According to vdW-DF3-opt1, ZnCuGaAl (#67) (remark: doubtful: it includes the strain energy of another functional's geometry) has an enthalpy of formation of 0.00 eV/atom. At the r2SCAN+rVV10 level, Fr₂Na₃Br₅ (#12) (remark: doubtful: it includes the strain energy of another functional's geometry) shows an enthalpy of formation of -1.99 eV/atom. According to r2SCAN+U, AlVO₃ (#2) has an enthalpy of formation of -2.93 eV/atom. At the rev-vdW-DF2 level, ZrSn₃Te₈ (#8) shows an enthalpy of formation of -0.28 eV/atom. According to DFT-HSE06, La₃CuGeSe₇ (#173) has an enthalpy of formation of -1.62 eV/atom. At the DFT-PBEsol level, AgInGa₄Te₃SSe₄ (#8) shows an enthalpy of formation of -0.39 eV/atom. At the optB88-vdW level, ZrTaPt₈ (#65) (remark: doubtful: it includes the strain energy of another functional's geometry) shows an enthalpy of formation of -0.37 eV/atom. Measurements on Na2SO3 (P-3) find a formation enthalpy of -1100.8 kJ/mol (298 K). According to r2SCAN+D4, Na2SO3 (P-3) has an enthalpy of formation of -1.84 eV/atom. At the r2SCAN+rVV10 level, InSBr (#156) shows an enthalpy of formation of -0.88 eV/atom. At the DFT-r2SCAN level, Bi₂RuFeO₆ (#8) shows an enthalpy of formation of -1.22 eV/atom. According to DFT-r2SCAN, Ag₆Te₂Se (#12) has an enthalpy of formation of -0.08 eV/atom. At the vdW-DF-cx level, L21 Ni₂ZrAl shows an enthalpy of formation of -0.62 eV/atom. At the DFT-r2SCAN level, perovskite GdGaO₃ shows an enthalpy of formation of -2.94 eV/atom. According to DFT-r2SCAN, Hf₂Zr₃In₃ (#193) has an enthalpy of formation of -0.29 eV/atom. At the r2SCAN+U+rVV10 level, RbNaCo₂Cl₆ (#15) shows an enthalpy of formation of -1.45 eV/atom. According to revTPSS, Ta₂MoCo₉ (#160) (remark: doubtful: it includes the strain energy of another functional's geometry) has an enthalpy of formation of -0.17 eV/atom. At the r2SCAN+rVV10 level, Na3Pm2BiSe6 (C2/m) shows an enthalpy of formation of -1.60 eV/atom. At the vdW-DF-cx level, CsTmCdTe3 (Cmcm) shows an enthalpy of formation of -1.07 eV/atom. At the DFT-HSE06 level, Li₉Zn₂ (#12) (remark: doubtful: it includes the strain energy of another functional's geometry) shows an enthalpy of formation of -0.06 eV/atom. According to r2SCAN+U, FeGeSbO6 (P-31c) has an enthalpy of formation of -1.70 eV/atom. At the DFT-r2SCAN level, Fe₃RuRh₁₂ (#123) shows an enthalpy of formation of -0.07 eV/atom. At the DFT-PBEsol level, Zr₃Ru (#223) shows an enthalpy of formation of -0.15 eV/atom. At the DFT-r2SCAN level, Mg₅Au₄Ga (#123) shows an enthalpy of formation of -0.51 eV/atom. At the PET-OMat-S (machine-learned potential) level, HfZrW2Ag2 (Imma) shows an enthalpy of formation of -0.03 eV/atom. According to DFT-r2SCAN, Cs₂Cu₃ZnF₁₂ (#166) has an enthalpy of formation of -2.26 eV/atom. At the DFT-r2SCAN level, NaCo₅S₈ (#12) shows an enthalpy of formation of -0.57 eV/atom. At the DFT (LDA) level, HfRuAl₂ (#216) shows an enthalpy of formation of -0.49 eV/atom. At the RPA@r2SCAN level, ScCu₂Al₃ (#191) (remark: doubtful: it includes the strain energy of another functional's geometry) shows an enthalpy of formation of -0.33 eV/atom. According to DFT-r2SCAN, ZrCoPdZn (F-43m) has an enthalpy of formation of -0.44 eV/atom. According to r2SCAN+U+rVV10, NaMnInCl6 (P42nm) has an enthalpy of formation of -1.60 eV/atom. At the DFT-PBEsol level, MoPdGa (P-6m2) shows an enthalpy of formation of -0.12 eV/atom. According to vdW-DF3-opt1, Ba2BeAs2 (Cmc21) has an enthalpy of formation of -0.89 eV/atom.